## Sb2 Se1 Te2 (R3m), 2D sheet, 1 layer
rev-vdW-DF2 results
energy of cleavage: 0.39 J/m^2

## Pt1 S4 Sn1 (C2/m), 2D sheet, 3 layers
PBE+D3(BJ) results
energy of cleavage: 0.40 J/m^2

## Al1 Br2 N2 Nb1 (Pm), 2D sheet, 2 layers
PET-OMAD-S+D3(BJ) (machine-learned potential) results
energy of cleavage: 0.57 J/m^2

## SiSSe (P3m1), sheet, 1 layer
MACE-MPA-0+D3(BJ) (machine-learned potential) results
energy of cleavage: 0.38 J/m^2

## Mo1 Re1 S4 (Pm), 2D sheet, 1 layer
rev-vdW-DF2 results
energy of cleavage: 0.46 J/m^2

## Nb2 Pd1 S6 (C2/m), 2D sheet, 2 layers
PBE+D3(BJ) results
energy of cleavage: 0.54 J/m^2

## Cl1 Ge1 P1 Sn1 (Pmn21), 2D sheet, 1 layer
rev-vdW-DF2 results
energy of cleavage: 0.28 J/m^2

## Ge2SSe (Pmc21), sheet, 1 layer
rev-vdW-DF2 results
energy of cleavage: 0.50 J/m^2

## Bi1 S3 Sb1 (Cm), 2D sheet, 2 layers
PBE+D3(BJ) results
energy of cleavage: 0.35 J/m^2

## ordered Hf0.5Zr0.5S2 (P2/m), 2D sheet, 1 layer
PBE+D3(BJ) results
energy of cleavage: 0.40 J/m^2

## Hf1 S1 Se1 (P2/m), 2D sheet, 2 layers
PBE+D3(BJ) results
energy of cleavage: 0.42 J/m^2

## GaS (R3m), sheet, 3 layers
LDA results
energy of cleavage: 0.14 J/m^2

## HfTiS4 (P2/m), sheet, 1 layer
PBE+D3(BJ) results
energy of cleavage: 0.45 J/m^2

## Bi2 Ge1 Se1 Te3 (R3m), 2D sheet, 1 layer
vdW-DF-C09 results
energy of cleavage: 0.49 J/m^2

## Pd1 Pt1 S1 Te1 (R3m), 2D sheet, 3 layers
r2SCAN+D3(BJ) results
energy of cleavage: 0.80 J/m^2

## ordered AlTe0.5Se0.5 (R3m), 2D sheet, 2 layers
PBE+D3(BJ) results
energy of cleavage: 0.29 J/m^2

## 3R-MoS2, 2D sheet, 1 layer
PBE+rVV10L results
energy of cleavage: 0.30 J/m^2

## SnCuO2 (P4mm), sheet, 2 layers
rVV10 results
energy of cleavage: 0.42 J/m^2

## As2 Pb1 Si1 (R3m), 2D sheet, 1 layer
PBE+D3(BJ) results
energy of cleavage: 0.26 J/m^2

## ordered InTe0.5Se0.5 (Cm), 2D sheet, 1 layer
PET-MAD-S 1.6+D3(BJ) (machine-learned potential) results
energy of cleavage: 0.29 J/m^2

## ordered W0.5Mo0.5O3 (Pmc21), 2D sheet, 1 layer
rev-vdW-DF2 results
energy of cleavage: 0.30 J/m^2

## C1 Ge2 O2 (I-4m2), 2D sheet, 2 layers
r2SCAN+D3(BJ) results
energy of cleavage: 0.47 J/m^2

## ordered Hf0.25Zr0.5Ti0.25S2 (Amm2), 2D sheet, 1 layer
MACE-MPA-0+D3(BJ) (machine-learned potential) results
energy of cleavage: 0.36 J/m^2

## PtS2 (P-3m1), sheet, 2 layers
r2SCAN+rVV10 results
energy of cleavage: 0.37 J/m^2

## 2H-MoTe2 (P63/mmc), 2D sheet, 1 layer
LDA results
energy of cleavage: 0.26 J/m^2

## AgP2VSe6 (C2), sheet, 2 layers
r2SCAN+D3(BJ) results
remark: doubtful: the reference from which the result counts may be unsound
energy of cleavage: 0.19 J/m^2

## ScVAs2Br2 (Pm), sheet, 1 layer
PBE+D3(BJ) results
energy of cleavage: 0.41 J/m^2

## Sb2 Se3 (Pnma), 2D sheet, 2 layers
PBE+D3 results
energy of cleavage: 0.44 J/m^2

## W3S5Se (Cm), sheet, 2 layers
r2SCAN+D3(BJ) results
energy of cleavage: 0.48 J/m^2

## Cl2 Nb1 S2 (C2/m), 2D sheet, 1 layer
PBE+D3(BJ) results
energy of cleavage: 0.28 J/m^2

## O1 Sn1 (Pmn21), 2D sheet, 1 layer
PBE+D3 results
energy of cleavage: 0.37 J/m^2

## graphite (C) (P63/mmc), 2D sheet, 1 layer
LDA results
energy of cleavage: 0.15 J/m^2